Calculated properties

crystal; symmetry; theory; remark; result
YScRh; Pnma, #62; DFT (r2SCAN); -; "cell volume (12 atoms) 265.6 Å³; volume per atom 22.13 Å³"
La3AlO6; Ia-3, #206; hybrid DFT (HSE06); -; cell volume (Z = 8) 1240 Å³
Sr2SF2; P-3m1, #164; DFT (r2SCAN); -; "cell volume 103.4 Å³; number of atoms in the cell 5"
Hf2NbB6; P6/mmm, #191; DFT (r2SCAN); -; cell volume (9 atoms) 86.85 Å³
HgZn4S4Se; R3m, #160; Stillinger-Weber (force field); -; "cell volume (hexagonal axes) 644.0 Å³; number of formula units Z 3"
RuIr5Ga4; P4/mmm, #123; DFT (r2SCAN); -; "cell volume 139.2 Å³; number of formula units Z 1"
B2 MnPd; Pm-3m; PET-OMat-S (machine-learned potential); not the ground state; cell volume (Z = 1) 30.42 Å³
cubic Ti3Sb; -; DFT (r2SCAN); -; cell volume (8 atoms) 142.8 Å³
Zr2C; P-31m, #162; DFT (r2SCAN); -; "cell volume 153.2 Å³; number of formula units Z 3; volume per atom 17.02 Å³"
LaIr2; Fd-3m; DFT-PBE; -; cell volume (Z = 8) 463.4 Å³
FrHg3F7; C2/m, #12; DFT (r2SCAN); -; "cell volume 373.8 Å³; number of formula units Z 2"
Ga2InBi3; P-3m1, #164; DFT-PBEsol; -; cell volume (Z = 1) 158.4 Å³